DFT results

r2SCAN+rVV10 with independent particles and HSE06's gap run on DySb3S6 (P2_1/m) finished: polarization anisotropy of the absorption onset = 0.22 eV, electronic contribution to the relative permittivity at the independent-particle level = 9.11, absorption coefficient at 589 nm = 1.70 per μm
r2SCAN+rVV10 with independent particles and HSE06's gap run on Li2NbVS4 (Pmma) finished: polarization anisotropy of the absorption onset = 0.25 eV, electronic contribution to the relative permittivity at the independent-particle level = 11.64, absorption coefficient at 589 nm = 30.55 per μm